Simulation summary

Task: estimate the PBEsol result for inverse spinel magnesium orthotitanate (space group #74) (biaxially strained by +3% in the (010) plane).
Answer: d_max from Mg to its first coordination shell 2.168 Å and relative change in the (010) interplanar spacing -1.533 %